DFT results

CaMoO3(SeO3) [P-1] / DFT-r2SCAN / G 39.5 GPa / Young's modulus (Y) 100 GPa / Poisson's ratio (μ) 0.27 / crystal density 4.33 g/cm3 / bulk modulus 65.7 GPa / universal elastic anisotropy (A_U) 1.2
Rb2Y2NpO6 [C2/m] / DFT-HSE06 / theoretical direct gap E_g^dir 3.62 eV
In4TeSeS2 [Cm] / PET-OMat-S+D3(BJ) (machine-learned potential) / bulk modulus B_0 27 GPa
Sn3Se4Te2 [P3m1], external pressure of 3 GPa / DFT (LDA) / N(E) within ~0.2 eV of E_F 0.439 states/eV per atom